Compound & Space group & Theory & Result \\
\hline
strontium germanate & #2 & hybrid DFT (HSE06) & cell volume V (Z = 6) 458.1 Å³ \\
B$_{4}$Mo$_{4}$Rh & #115 & DFT (r2SCAN) & cell volume V 96.93 Å³; number of atoms in the cell 9 \\
niobium-tin & #221 & MS2 & cell volume V (4 atoms) 74.49 Å³; volume per atom 18.62 Å³ \\
BaMg2SbBi & P3m1 & DFT (LDA) & cell volume V (5 atoms) 157.3 Å³ \\
BaFe$_{2}$Se$_{3}$ & #63 & PET-OMat-S (machine-learned potential) & cell volume V (24 atoms) 576.9 Å³; volume per atom 24.04 Å³ \\
AlInS$_{3}$ & #161 & DFT (PBE) & cell volume V (hexagonal axes, Z = 6) 597.9 Å³; volume per atom 19.93 Å³ \\
zinc-blende AlAs & F-43m & DFT (LDA) & cell volume V 179.0 Å³; number of atoms in the cell 8 \\
HgLiPtV & #216 & hybrid DFT (HSE06) & cell volume V (16 atoms) 240.1 Å³ \\
wurtzite cadmium sulfide & - & DFT (PBEsol) & cell volume V (4 atoms) 98.82 Å³ \\
AgO$_{2}$Rh & #194 & PET-MAD-S 1.6 (machine-learned potential) & cell volume V 101.8 Å³; number of atoms in the cell 8 \\
Mo$_{2}$N$_{4}$RuTi & #164 & r2SCAN-L & cell volume V (Z = 1) 79.87 Å³; volume per atom 9.984 Å³ \\
tetranickel nitride & #221 & DFT (PBE) & cell volume V (5 atoms) 51.90 Å³; volume per atom 10.38 Å³ \\
Ta5Mo & P2/m & BEEF-vdW & cell volume V (Z = 1) 107.4 Å³ \\
In2TiS5 & P-1 & r2SCAN+rVV10 & cell volume V 355.2 Å³; number of atoms in the cell 16; volume per atom 22.20 Å³ \\
GePd$_{2}$Pt$_{2}$Si$_{3}$ & #6 & PET-OMat-S (machine-learned potential) & cell volume V 124.8 Å³; number of formula units Z 1 \\
Ga$_{2}$H$_{4}$K$_{3}$MnO$_{10}$ & #1 & DFT (r2SCAN) & cell volume V 290.8 Å³; number of atoms in the cell 20; volume per atom 14.54 Å³ \\